{"formula": "Mg2 Si1 Te4", "sg": "No. 121", "xc": "GLLB-SC", "computed minimum direct band gap [eV]": 3.247}
{"formula": "La4Zn4InSn3", "sg": "Pm", "xc": "r2SCAN", "density ρ [g cm⁻³]": 6.964, "average nearest-neighbor distance ⟨d_NN⟩ [Å]": 2.871, "a [Å]": 7.571, "unit-cell edge length b [Å]": 4.520, "unit-cell edge length c [Å]": 8.985, "conventional-cell β [deg]": 92.77}
{"formula": "Ca2SnS4", "sg": "P-1", "xc": "r²SCAN+rVV10", "net spin moment [μ_B/atom]": 0.0}
{"formula": "Ti6NbCo5", "sg": "Immm", "xc": "r2SCAN", "bulk resistivity times mean free path along the axis where the product is largest [×10⁻¹⁶ Ω m²]": 22.2, "charge-current spin polarization P_j [%]": 18}